Simulation summary

palladium iridium telluride PdIrTe6 (R-3) | r2SCAN+rVV10 | reflectivity at 450 nm 60 % | reflectivity at 550 nm 65 % | reflectivity at 633 nm 66 % | reflectivity at 650 nm 66 %